Cd3ZnTe2Se2 (Pm) (P1 order with 58% unlike pairs) was studied in HSE06 (remark: doubtful: it includes the strain energy of another functional's geometry), where its ΔE relative to the C2 configuration equals 6.154 meV/atom.